Compound & Symmetry & Theory & Result \\
\hline
Rb5Ce2F12 & C2/m & r2SCAN+U & states at the Fermi level per eV per atom of its element (Ce 5d) 0.001; states at the Fermi level per eV per atom of its element (Ce 4f) 5.28; states at the Fermi level per eV per atom of its element (F 2p) 0.015 \\
SbTe & Imm2 & r2SCAN+rVV10 & states at the Fermi level per eV per atom of its element (Sb 5s) 0.006; states at the Fermi level per eV per atom of its element (Sb 5p) 0.034; states at the Fermi level per eV per atom of its element (Te 5s) 0.002; states at the Fermi level per eV per atom of its element (Te 5p) 0.034 \\
BaFeIrO6 & P312 & r2SCAN+U & states at the Fermi level per eV per atom of its element (Ba 5d) 0.024; states at the Fermi level per eV per atom of its element (Fe 3d) 0.071; states at the Fermi level per eV per atom of its element (Ir 5d) 0.38; states at the Fermi level per eV per atom of its element (O 2p) 0.12 \\
HfTaP & Pnma & r²SCAN & states at the Fermi level per eV per atom of its element (Hf 5d) 0.59; states at the Fermi level per eV per atom of its element (Ta 5d) 0.56; states at the Fermi level per eV per atom of its element (P 3p) 0.093 \\
Co2Ni8Pd & C2/m & r²SCAN & states at the Fermi level per eV per atom of its element (Co 3d) 0.82; states at the Fermi level per eV per atom of its element (Ni 3d) 0.98; states at the Fermi level per eV per atom of its element (Pd 4d) 0.49 \\
Zr3NiPd3As4 & Pm & r²SCAN & states at the Fermi level per eV per atom of its element (Zr 4d) 0.18; states at the Fermi level per eV per atom of its element (Ni 3d) 0.18; states at the Fermi level per eV per atom of its element (Pd 4d) 0.066; states at the Fermi level per eV per atom of its element (As 4s) 0.004; states at the Fermi level per eV per atom of its element (As 4p) 0.069 \\
Pd5TlSb & P4/mmm & r²SCAN & states at the Fermi level per eV per atom of its element (Pd 4d) 0.11; states at the Fermi level per eV per atom of its element (Tl 6s) 0.040; states at the Fermi level per eV per atom of its element (Tl 6p) 0.16; states at the Fermi level per eV per atom of its element (Sb 5s) 0.022; states at the Fermi level per eV per atom of its element (Sb 5p) 0.31 \\
La6Ru2PdBr3 & C2/m & r2SCAN+rVV10 & states at the Fermi level per eV per atom of its element (La 5d) 0.50; states at the Fermi level per eV per atom of its element (La 4f) 0.039; states at the Fermi level per eV per atom of its element (Ru 4d) 0.11; states at the Fermi level per eV per atom of its element (Pd 4d) 0.025; states at the Fermi level per eV per atom of its element (Br 4p) 0.030 \\
CaSc4In5 & P4/mmm & r²SCAN & states at the Fermi level per eV per atom of its element (Ca 3d) 0.37; states at the Fermi level per eV per atom of its element (Sc 3d) 1.00; states at the Fermi level per eV per atom of its element (In 5s) 0.031; states at the Fermi level per eV per atom of its element (In 5p) 0.18 \\
Y2PdSi2 & C2/m & r²SCAN & states at the Fermi level per eV per atom of its element (Y 4d) 0.55; states at the Fermi level per eV per atom of its element (Pd 4d) 0.21; states at the Fermi level per eV per atom of its element (Si 3p) 0.24 \\
Ti3Rh2Pd3 & P-62m & r²SCAN & states at the Fermi level per eV per atom of its element (Ti 3d) 1.39; states at the Fermi level per eV per atom of its element (Rh 4d) 0.29; states at the Fermi level per eV per atom of its element (Pd 4d) 0.27 \\
AgGa6Al & P-1 & r²SCAN & states at the Fermi level per eV per atom of its element (Ag 4d) 0.058; states at the Fermi level per eV per atom of its element (Ga 4s) 0.077; states at the Fermi level per eV per atom of its element (Ga 4p) 0.28; states at the Fermi level per eV per atom of its element (Al 3p) 0.22 \\
TiPd3Be2 & P4/mmm & r²SCAN & states at the Fermi level per eV per atom of its element (Ti 3d) 0.84; states at the Fermi level per eV per atom of its element (Pd 4d) 0.14 \\
La2TiRh3P4 & P-4m2 & r²SCAN & states at the Fermi level per eV per atom of its element (La 5d) 0.17; states at the Fermi level per eV per atom of its element (La 4f) 0.035; states at the Fermi level per eV per atom of its element (Ti 3d) 0.43; states at the Fermi level per eV per atom of its element (Rh 4d) 0.20; states at the Fermi level per eV per atom of its element (P 3p) 0.10 \\
Pd8BiSe2 & P-1 & r²SCAN & states at the Fermi level per eV per atom of its element (Pd 4d) 0.37; states at the Fermi level per eV per atom of its element (Bi 6s) 0.063; states at the Fermi level per eV per atom of its element (Bi 6p) 0.43; states at the Fermi level per eV per atom of its element (Se 4p) 0.47 \\
La2Ir3PtAs4 & P-4m2 & r²SCAN & states at the Fermi level per eV per atom of its element (La 5d) 0.43; states at the Fermi level per eV per atom of its element (La 4f) 0.10; states at the Fermi level per eV per atom of its element (Ir 5d) 0.50; states at the Fermi level per eV per atom of its element (Pt 5d) 0.47; states at the Fermi level per eV per atom of its element (As 4s) 0.047; states at the Fermi level per eV per atom of its element (As 4p) 0.26 \\